DFT results

crystal & method & largest e$_{33}$ over all crystal orientations [C m⁻²] & piezoelectric charge coefficient d$_{33}$ along the direction of its maximum [pC/N] & largest g$_{33}$ over all crystal orientations [mV m/N] & max. piezoelectric shear coefficient d$_{shear}$ [pC/N] & hydrostatic piezoelectric strain constant [pC/N] & maximum thickness-mode coupling k_t² for longitudinal bulk acoustic waves [%] \\
\hline
LiNbO3-type MgTiO$_{3}$ & PBEsol & 2.93 & 20.3 & 72.8 & 40.5 & 7.1 & 14.6 \\